Calculations on CaZn10In [Pmmm] with r²SCAN yield a modulus of elasticity in shear of 26.0 GPa, a Young modulus of 69.4 GPa, a lateral contraction ratio ν of 0.33, a mass density of 6.59 g/cm^3, an incompressibility K of 68.9 GPa and a Ranganathan–Ostoja-Starzewski anisotropy index of 1.5. With r²SCAN, we obtain for Mo2BC [Cmcm] a modulus of elasticity in shear of 196 GPa, a Young modulus of 491 GPa, a lateral contraction ratio ν of 0.25, a mass density of 8.63 g/cm^3, an incompressibility K of 333 GPa and a Ranganathan–Ostoja-Starzewski anisotropy index of 0.12. Measurements on it find a Young's modulus of 460 GPa (orthorhombic) and a density of 8.74 g/cm³ (from unit cell). With r²SCAN, we obtain for tetragonal Ca2Pt7AlP3 [#119] a modulus of elasticity in shear of 56.6 GPa, a Young modulus of 153 GPa, a lateral contraction ratio ν of 0.35, a mass density of 12 g/cm^3, an incompressibility K of 167 GPa and a Ranganathan–Ostoja-Starzewski anisotropy index of 0.07. With r²SCAN, we obtain for orthorhombic NbW2 [#69] a modulus of elasticity in shear of 113 GPa, a Young modulus of 296 GPa, a lateral contraction ratio ν of 0.32, a mass density of 15.5 g/cm^3, an incompressibility K of 267 GPa and a Ranganathan–Ostoja-Starzewski anisotropy index of 0.18. Calculations on tetragonal Sc2PdPt [#123] with r²SCAN yield a modulus of elasticity in shear of 43.5 GPa, a Young modulus of 118 GPa, a lateral contraction ratio ν of 0.36, a mass density of 9.15 g/cm^3, an incompressibility K of 137 GPa and a Ranganathan–Ostoja-Starzewski anisotropy index of 0.16. With r2SCAN+rVV10, we obtain for tetragonal Cs5AsP4S12 [#84] a modulus of elasticity in shear of 8.2 GPa, a Young modulus of 20.6 GPa, a lateral contraction ratio ν of 0.26, a mass density of 3.18 g/cm^3, an incompressibility K of 13.7 GPa and a Ranganathan–Ostoja-Starzewski anisotropy index of 0.51. With r²SCAN, we obtain for orthorhombic ErAu [#63] a modulus of elasticity in shear of 16.9 GPa, a Young modulus of 48.0 GPa, a lateral contraction ratio ν of 0.42, a mass density of 13.2 g/cm^3, an incompressibility K of 94.8 GPa and a Ranganathan–Ostoja-Starzewski anisotropy index of 24. With r²SCAN, we obtain for TlAlMo2O8 [P-3m1] a modulus of elasticity in shear of 28.3 GPa, a Young modulus of 70.2 GPa, a lateral contraction ratio ν of 0.24, a mass density of 4.63 g/cm^3, an incompressibility K of 34.6 GPa and a Ranganathan–Ostoja-Starzewski anisotropy index of 1.5. Calculations on cubic Co2GeS4 [#227] with r²SCAN yield a modulus of elasticity in shear of 29.8 GPa, a Young modulus of 81.3 GPa, a lateral contraction ratio ν of 0.36, a mass density of 4.61 g/cm^3, an incompressibility K of 100 GPa and a Ranganathan–Ostoja-Starzewski anisotropy index of 2.1. With r²SCAN, we obtain for monoclinic HfTa3Ni3Al5 [#8] a modulus of elasticity in shear of 113 GPa and a Young modulus of 280 GPa. With r²SCAN, we obtain for hexagonal La3Ir2PtZn3 [#189] a modulus of elasticity in shear of 29.4 GPa, a Young modulus of 80.0 GPa, a lateral contraction ratio ν of 0.36, a mass density of 10.4 g/cm^3, an incompressibility K of 94.5 GPa and a Ranganathan–Ostoja-Starzewski anisotropy index of 0.62. Calculations on orthorhombic MnFeSc2O6 [#31] with r2SCAN+U yield a modulus of elasticity in shear of 81 GPa and a Young modulus of 213 GPa. With r²SCAN, we obtain for monoclinic Ca2Cu2Si [#15] a modulus of elasticity in shear of 32.1 GPa, a Young modulus of 82.1 GPa, a lateral contraction ratio ν of 0.28, a mass density of 4.01 g/cm^3, an incompressibility K of 60.7 GPa and a Ranganathan–Ostoja-Starzewski anisotropy index of 0.48. Calculations on monoclinic Ca3Zn4Ge2 [#12] with r²SCAN yield a modulus of elasticity in shear of 38.7 GPa, a Young modulus of 92.9 GPa, a lateral contraction ratio ν of 0.20, a mass density of 4.56 g/cm^3, an incompressibility K of 45.6 GPa and a Ranganathan–Ostoja-Starzewski anisotropy index of 1.4. Calculations on BaCu2Si [Pmmn] with r²SCAN yield a modulus of elasticity in shear of 26 GPa and a Young modulus of 68 GPa. Calculations on tetragonal YPd9Sn2 [#123] with r²SCAN yield a modulus of elasticity in shear of 60.4 GPa, a Young modulus of 160 GPa, a lateral contraction ratio ν of 0.33, a mass density of 10.8 g/cm^3, an incompressibility K of 156 GPa and a Ranganathan–Ostoja-Starzewski anisotropy index of 0.35.